La2AgZn4Si3 [P-4m2, no. 115]
functional: DFT-r2SCAN
unscreened plasma energy of the conduction electrons: 2.89 eV
lowest bare plasma energy over all polarisations: 1.55 eV
lowest volume plasmon energy Ep: 13.76 eV
percentage of solar radiation absorbed by an opaque slab: 44 %
visible light transmittance of a 10 nm film: 18 %
width of the hyperbolic region: 0.00 eV

Zr2Al3 [P4/m]
functional: DFT-r2SCAN
unscreened plasma energy of the conduction electrons: 3.42 eV
lowest bare plasma energy over all polarisations: 3.13 eV
lowest volume plasmon energy Ep: 16.38 eV
percentage of solar radiation absorbed by an opaque slab: 44 %
visible light transmittance of a 10 nm film: 25 %
width of the hyperbolic region: 0.00 eV

Sc2Ta [C2/m, no. 12]
functional: DFT-r2SCAN
unscreened plasma energy of the conduction electrons: 2.28 eV
lowest bare plasma energy over all polarisations: 1.80 eV
lowest volume plasmon energy Ep: 15.44 eV
percentage of solar radiation absorbed by an opaque slab: 42 %
visible light transmittance of a 10 nm film: 17 %
width of the hyperbolic region: 0.00 eV

AgAu6Sn2 [C2/m]
functional: DFT-r2SCAN
unscreened plasma energy of the conduction electrons: 5.86 eV
lowest bare plasma energy over all polarisations: 4.94 eV
−Re(ε)/Im(ε) at a wavelength of 633 nm: 0.91
percentage of solar radiation absorbed by an opaque slab: 25 %
visible light transmittance of a 10 nm film: 24 %
width of the hyperbolic region: 0.00 eV